Computed values

| formula | space group | system | method | remark | result |
|---|---|---|---|---|---|
| orthorhombic BaTe2O6 | Cmcm | N_{O} defect, 4c site (0, 0.95, 0.25), most favorable growth conditions for this defect | r2SCAN with HSE06 band edges | - | formation energy at the VBM for charge state +3 1.41 eV; formation energy at the VBM for charge state +2 2.68 eV; formation energy at the VBM for charge state 0 4.44 eV; formation energy at the VBM for charge state -1 5.50 eV |
| tetragonal Bi9La2Sr | P4/mmm | - | r2SCAN+rVV10 | - | La–Bi nearest-neighbor distance 3.50 Å; first-neighbor distance r(Bi–Bi) 3.51 Å; Sr–Bi nearest-neighbor distance 3.51 Å |
| tetragonal InPtCa2 | P4/mmm | - | PBEsol | - | mean atomic volume 24 Å³ per atom |
| V5RuGa2 | P-4m2 | - | r2SCAN | - | reflectance at 450 nm 60 %; reflectance at 550 nm 59 %; reflectance at 633 nm 61 %; reflectance at 650 nm 61 % |
| Sb4Se3S3 | P21/m | electrons | HSE06 + SOC | - | S (300 K, doping 1e+18 cm⁻³) -487 μV K⁻¹; S (300 K, doping 1e+19 cm⁻³) -290 μV K⁻¹; S (300 K, doping 1e+20 cm⁻³) -103 μV K⁻¹; S (300 K, doping 1e+21 cm⁻³) -23 μV K⁻¹ |
| CF4 | C2/c | (10-1) surface | r2SCAN+rVV10 | - | specific surface energy 0.1 J m-2 |
| wolframite-type magnesium molybdate | - | H_{i} defect | r2SCAN with HSE06 band edges | further charges may be stable | emission FWHM at 300 K for hole capture in charge state 0 0.65 eV |
| orthorhombic Pd2LaCa3 | Pmc21 | - | r2SCAN | - | average QTAIM atomic volume of Ca 16.7 Å^3; average QTAIM atomic volume of La 28.5 Å^3; average QTAIM atomic volume of Pd 44.2 Å^3 |
| InGaAs2 | I-42d | (110) surface | r2SCAN+rVV10 | - | surface ionisation energy 5.2 eV |
| orthorhombic CrMg2BaN4 | Pmn21 | - | r2SCAN + SOC | - | magnitude of the valence-band spin splitting 0.00 meV; conduction-band spin splitting 0.00 meV |
| SiGa | I-4m2 | - | PBEsol | - | mean atomic volume 17 Å³ per atom |
| trigonal VSnMgF6 | P-31c | - | r2SCAN + SOC | - | magnetocrystalline anisotropy energy per unit volume 0.019 MJ/m³; magnetic anisotropy energy (MAE) 0.015 meV per magnetic atom; spin magnetization 0.28 T |
| (100)-oriented monoclinic CdCu2SiSe2S2 surface | C2 | - | r2SCAN | - | specific surface energy 0.3 J m-2 |
| monoclinic VCaTlBr6 | C2/c | - | r2SCAN+U+rVV10 | - | V-site Vzz 6.93 ×10²¹ V/m²; quadrupole asymmetry parameter for vanadium 0.39; V quadrupolar coupling magnitude 8.71 MHz; highest NQR transition frequency for V 1.84 MHz |
| orthorhombic CaB5O7F3 | Cmc21 | - | r2SCAN | - | single-crystal elastic constant C11 196 GPa; single-crystal elastic constant C12 9.3 GPa; single-crystal elastic constant C13 16.4 GPa; single-crystal elastic constant C22 107 GPa; single-crystal elastic constant C23 16.2 GPa; single-crystal elastic constant C33 76.5 GPa |
| orthorhombic Rh6Mn5Ge | Immm | - | r2SCAN | - | average Mn Bader charge 0.83 e; average Rh Bader charge -0.75 e; average Ge Bader charge 0.37 e |